{"compound": "monoclinic BaY2O3", "space_group": "C2/m, No. 12", "method": "HISS", "volume [Å³/atom]": 16}
{"compound": "orthorhombic Y2HfO5", "space_group": "Pnma, No. 62", "method": "HSE06", "formation energy [eV/atom]": -3.7}
{"compound": "zinc-blende InP", "space_group": "F-43m", "system": "Sr on In's site", "method": "DD-RSH-CAM", "emission width at 300 K (electron capture at charge 0) [eV]": 0.30}
{"compound": "perovskite lanthanum lutetium oxide", "system": "Cl at the O position, Wyckoff 4c, x = 0.45, y = 0.25, z = 0.62", "method": "HSE06", "remark": "further charges may be stable", "transition level above valence band (+1/-1) [eV]": 5.77, "transition level below conduction band (+1/-1) [eV]": 0.60}
{"compound": "tetragonal Ti2IrSi2", "space_group": "P4/mbm, No. 127", "system": "(100) surface, d_slab = 9.1 Å", "method": "r²SCAN", "density of states within about 0.2 eV of the Fermi level [states/eV per atom]": 0.471}
{"compound": "β-gallium(III) oxide", "method": "r²SCAN", "shortest distance from Ga to another atom [Å]": 1.840}
{"compound": "triclinic AgScCr2O8·2H2O", "space_group": "P-1, No. 2", "system": "positive charge carriers (holes)", "method": "r2SCAN with spin–orbit coupling", "remark": "The undoped crystal's own electrons and holes change the coefficient by 10 μV/K or more up to 10¹⁸ per cm³ at 900 K, and the second set's often at heavier doping and lower temperature too. Those values hang on the gap, and on giving electrons and holes the same relaxation time. r2SCAN usually makes a gap too narrow. HSE06 gives these bands a gap of 2.81 eV; The holes are so heavy that they may hop rather than move in bands, which the calculation assumes", "Seebeck coefficient at 900 K (doping 1e+18 per cm³) [μV/K]": 720, "Seebeck coefficient at 900 K (doping 1e+19 per cm³) [μV/K]": 576, "Seebeck coefficient at 900 K (doping 1e+20 per cm³) [μV/K]": 377, "Seebeck coefficient at 900 K (doping 1e+21 per cm³) [μV/K]": 172}
{"compound": "orthorhombic zirconium dioxide (ZrO2)", "space_group": "Pca21, No. 29", "system": "electrons as charge carriers", "method": "PBEsol on HSE06 bands with spin–orbit coupling", "highest phonon energy [meV]": 99}
{"compound": "triclinic C15H16Cl2N2Pd", "space_group": "P-1, No. 2", "method": "r2SCAN+rVV10", "electron effective mass [m_e]": 11.00}
{"compound": "cubic LuCu2In", "space_group": "Fm-3m, No. 225", "system": "using the LuAu2In cell parameters", "method": "HSE06", "density of states within about 0.2 eV of the Fermi level [states/eV per atom]": 0.302, "mean Fermi velocity [10⁵ m/s]": 8.596}
{"compound": "orthorhombic La2AgGaTe5", "space_group": "Cmc21, No. 36", "method": "r2SCAN+rVV10", "field gradient Vzz (Ag) [×10²¹ V/m²]": 2.47, "field gradient's asymmetry (Ag)": 0.32, "field gradient Vzz (Ga) [×10²¹ V/m²]": -2.18, "field gradient's asymmetry (Ga)": 0.66, "quadrupole coupling size (Ga) [MHz]": 9.00, "highest NQR line (Ga) [MHz]": 4.81}
{"compound": "tetragonal TaPt", "space_group": "P4/mmm, No. 123", "method": "r²SCAN", "permittivity at 633 nm (ε1)": -4.5, "permittivity at 633 nm (ε2)": 32}